Simulation summary

[GGA-PBEsol] Cr3RuAl4 [P4/mmm] (remark: another spin order may be lower): net magnetic moment = 8.24 μB per formula unit
[r²SCAN+rVV10] CsAuI4 [P21/c]: magnetic moment per formula unit = 0.00 μB